formula & space group & functional & result \\
\hline
indium aluminum oxide (InAlO3) & C2/m & DFT-PBEsol & cell volume 237.1 Å³; number of atoms in the cell 20 \\
TiRu2Al3 & P4/mmm & vdW-DF-cx & unit cell volume (6 atoms) 85.42 Å³ \\
sodium cobalt gallium oxide (Na2CoGa2O6) & C2/m & r2SCAN+U & conventional cell volume 237.6 Å³; number of formula units Z 2; volume per atom 10.80 Å³ \\
B3 BeS & - & DFT (r2SCAN) & unit cell volume 115.4 Å³; number of atoms in the cell 8 \\
otavite (CdCO3) & R-3c & vdW-DF2 & unit cell volume (hexagonal axes, 30 atoms) 371.4 Å³ \\
BaSnS2 & P21/c & r2SCAN+rVV10 & unit cell volume 460.8 Å³; number of atoms in the cell 16 \\
calcium gallium oxide (CaGa4O7) & C2/c & DFT-PBEsol & unit cell volume 650.5 Å³; number of atoms in the cell 48 \\
Al3Ga5P3As4Sb & Pm & DFT (r2SCAN) & unit cell volume (16 atoms) 361.5 Å³; volume per atom 22.59 Å³ \\
MgZr4InC2 & P-6m2 & DFT (r2SCAN) & volume of the unit cell (8 atoms) 150.2 Å³ \\
zirconium tantalum tin selenide (ZrTaSnSe6) & Cm & optPBE-vdW & cell volume V (18 atoms) 474.5 Å³; volume per atom 26.36 Å³ \\
monoclinic Y4Al2O9 & - & HSEsol & unit cell volume (Z = 4) 795.0 Å³; volume per atom 13.25 Å³ \\
tantalum nickel boride (TaNi2B4) & Immm & DFT (r2SCAN) & cell volume V 120.0 Å³; number of atoms in the cell 14; volume per atom 8.570 Å³ \\
Li4CoFeS4 & Cm & DFT (r2SCAN) & unit cell volume 343.2 Å³; number of formula units Z 2 \\
AgAuInBS4 & I-4 & DFT (r2SCAN) & unit-cell volume (Z = 2) 320.4 Å³; volume per atom 20.02 Å³ \\
RbTlSn2Cl6 & R3 & PET-OMAD-S (machine-learned potential) & unit cell volume (hexagonal axes) 957.3 Å³; number of atoms in the cell 30 \\
Mn6ZnSiC2 & Fm-3m & DFT (r2SCAN) & volume of the unit cell (40 atoms) 491.2 Å³ \\